Computed values

r2SCAN+rVV10 run on B-V2O5 [C2/c] finished: mass per unit volume = 4.29 g/cm³, formation energy ΔE_cp relative to the most competing phases = 25 meV per atom, E_coh = 5.93 eV per atom [observed: V2O5 (Pmmn): cohesive energy 5.68 eV per atom (atomization enthalpy at 298 K, from measured heats, thermochemical cycle); V2O5 (rhombic, Pmmn): density 3.357 g/cm³ (291 K)]
r²SCAN run on La2Ag3Sn2 [C2/m] finished: perceptual lightness L* = 76, a* (CIELAB colour) = -2, b* coordinate in CIELAB colour space = 2, CIE 1976 a,b chroma = 3
r2SCAN+rVV10 run on GaAgBa2Se5 [Cmc21, #36] finished: density of states effective mass for electrons = 1.2 m₀, conduction band effective density of states N_c at room temperature = 3.2e+19 cm^-3, splitting between the lowest and second-lowest conduction bands = 0.15 eV, hole mass = 0.56 m₀, m_dh* = 1.0 m₀, N_V (300 K) = 2.7e+19 cm^-3
r²SCAN run on GaIn4Mg5 [P4/mmm, #123] finished: unscreened Drude plasma frequency ħω_p = 9.10 eV, smallest eigenvalue of the unscreened plasma frequency tensor = 8.29 eV, lowest plasmon frequency = 11.77 eV, plasmonic FOM (−Re ε/Im ε) at 633 nm = 0.66, total solar absorptance of an opaque surface = 16 %, T_lum (film thickness 10 nm) = 12 %
r²SCAN run on K4CuCl5 [C2/m] finished: shear modulus = 7 GPa, E = 18 GPa
r2SCAN with HSE06 band edges run on Y on diamond(111) (remark: this method failed its lab check) finished: Schottky barrier Φ_n = 3.96 eV, Schottky barrier Φ_p = 1.34 eV
r²SCAN run on ZrRhBi [F-43m] finished: rms vibrational amplitude of zirconium along a single axis at T = 298 K = 0.068 Å, rms vibrational amplitude of rhodium along a single axis at T = 298 K = 0.070 Å, rms vibrational amplitude of bismuth along a single axis at T = 298 K = 0.069 Å
GGA-PBEsol run on ZrBa6Se5O3 [Fmm2, #42] finished: lowest ω_opt(Γ) (< 0 if imaginary) = -73.30 cm⁻¹, orientationally averaged electronic relative permittivity ε_r,∞ = 5.379, zero-frequency electronic refractive index (directional average) = 2.319
SevenNet-0+D3(BJ) (machine-learned potential) run on Zn6Se2Te3S [P1] finished: modulus of rigidity (Hill average) = 15.49 GPa, Hill-averaged Young's modulus = 42.72 GPa, maximum zone-centre vibrational frequency of the computational cell = 243.3 cm⁻¹, formation energy referenced to the Cc phases of Zn3SeTe2 and Zn3SeS2 = 18.85 meV per atom, ν_H = 0.379, longitudinal sound speed in the polycrystalline material = 3.838 km s⁻¹
HSE run on CH8BLiN2O [C2/c, #15] finished: calculated smallest direct band-gap energy E_g,dir = 7.20 eV, calculated E_g (with SOC) = 7.13 eV
HSEsol run on ReCaF6 [R-3, #148], under biaxial strain of +2% in the (11-20) plane, other dimensions fixed (remark: without LO-TO splitting) finished: maximum zone-center phonon frequency (no LO-TO splitting) = 669 cm⁻¹
r²SCAN run on Co5Ni4Rh [P1] finished: Bader partial charge averaged over Co sites = 0.15 e, Bader partial charge averaged over Ni sites = -0.07 e, Bader partial charge averaged over Rh sites = -0.46 e
r2SCAN + spin-orbit coupling run on Al4Ir2Fe [R-3m, #166] finished: magnetocrystalline anisotropy constant = -2.14 MJ/m³, E_MAE = -1.4 meV per magnetic atom, magnetization due to electron spin = 0.27 T
r2SCAN+rVV10 run on BeCu2GeTe4 [I-4, #82] finished: E_above_hull = 10 meV per atom, E_coh = 3.47 eV per atom, mass per unit volume = 5.92 g/cm³, E_form (SOC) = -0.181 eV per atom
r2SCAN+rVV10 run on YPSe2S2 [P-1, #2] finished: calculated bandgap energy = 1.99 eV
GGA-PBEsol run on Sn3Si2Ge [Imm2, #44] finished: lowest ω_opt(Γ) (< 0 if imaginary) = 57.05 cm⁻¹